a MgZn6Ga2(010) slab (Immm) (film thickness 7.4 Å) was studied in SevenNet-0 (machine-learned potential), where its surface formation energy equals 0.59 J/m^2.
Electrons in Ba2Ge (Pnma) was studied in r²SCAN + spin-orbit coupling (remark: The undoped crystal's own electrons and holes change the coefficient by 10 μV/K or more up to 10¹⁸ per cm³ at 300 K, up to 10¹⁹ at 600 K and up to 10²⁰ at 900 K, and the second set's often at heavier doping and lower temperature too. Those values hang on the gap, and on giving electrons and holes the same relaxation time. r2SCAN usually makes a gap too narrow. HSE06 gives these bands a gap of 0.33 eV), where its absolute Seebeck coefficient S(T = 900 K) at doping level N = 1e+19 cm⁻³ equals -90 μV/K, its absolute Seebeck coefficient S(T = 900 K) at doping level N = 1e+20 cm⁻³ equals -157 μV/K and its absolute Seebeck coefficient S(T = 900 K) at doping level N = 1e+21 cm⁻³ equals -84 μV/K.
Ba6IrIn2 (P21/c) was studied in DFT-r2SCAN, where its average Ba Bader charge equals 0.98 e, its average Ir Bader charge equals -1.88 e and its average In Bader charge equals -1.87 e.
Within r²SCAN+rVV10, scandium monotelluride (P4/nmm) is found to have an Im ε_inter at ħω = 0.5 eV of 17, an Im ε_inter at ħω = 0.75 eV of 21, an Im ε_inter at ħω = 1 eV of 11, an Im ε_inter at ħω = 1.25 eV of 7.1, an Im ε_inter at ħω = 1.5 eV of 6.3 and an Im ε_inter at ħω = 2 eV of 3.9.